Simulation summary

Zr2HfS2Se4 (P3m1, no. 156) was studied in r2SCAN+rVV10, where its conventional cell volume equals 220.7 Å³ and its number of formula units Z equals 1.

AgS (F-43m) was studied in r²SCAN, where its volume of the unit cell (Z = 4) equals 180.4 Å³ and its volume per atom equals 22.55 Å³.

Pt3Sb4Te2 (P31m, no. 157) was studied in r2SCAN+rVV10, where its cell volume (9 atoms) equals 216.5 Å³ and its volume per atom equals 24.05 Å³.

Within r2SCAN+D4, Al2PAs (R-3m) is found to have a unit cell volume (hexagonal axes) of 405.7 Å³, a number of formula units Z of 6 and a volume per atom of 16.90 Å³.

LiCu8 (C2/m, no. 12) was studied in HSE, where its cell volume V equals 217.0 Å³ and its number of atoms in the cell equals 18.

Mg5LaAg4 (P4/mmm, no. 123) was studied in r²SCAN, where its unit cell volume (10 atoms) equals 203.6 Å³ and its volume per atom equals 20.36 Å³.

Within GGA-PBEsol, LiIrF6 (R-3, no. 148) is found to have a conventional cell volume (hexagonal axes) of 312.5 Å³ and a number of atoms in the cell of 24.

VSiC2 (Pm, no. 6) was studied in PET-OMat-S (machine-learned potential), where its unit cell volume (20 atoms) equals 196.4 Å³.

Pd2SnSb (P-6m2, no. 187) was studied in r²SCAN, where its unit-cell volume (4 atoms) equals 81.20 Å³.

Within Tersoff (force field), Si (P43212) is found to have a conventional cell volume (12 atoms) of 229.6 Å³ and a volume per atom of 19.13 Å³.

Within GGA-PBEsol, NiIr2Se4 (C2/m, no. 12) is found to have a cell volume of 247.3 Å³ and a number of formula units Z of 2.

Within MACE-MPA-0 (machine-learned potential), W2Mo (Cmmm, no. 65) is found to have a cell volume of 190.8 Å³ and a number of formula units Z of 4.

Within LDA, CdGa2GeAs4 (I-42m) is found to have a unit cell volume of 372.1 Å³ and a number of formula units Z of 2.

Within r2SCAN+rVV10, La2BiO2 (Cmcm) is found to have a cell volume (Z = 8) of 933.2 Å³.

potassium tantalum oxide (Pm-3m, no. 221) was studied in GGA-PBEsol, where its conventional cell volume equals 63.53 Å³, its number of formula units Z equals 1 and its volume per atom equals 12.71 Å³.

Within r2SCAN+D3(BJ), 4H-tin(IV) sulfide is found to have a unit cell volume (6 atoms) of 137.9 Å³.